BaZnPF in P4/nmm by DFT-r2SCAN → cell volume V 162.8 Å³, number of atoms in the cell 8, volume per atom 20.35 Å³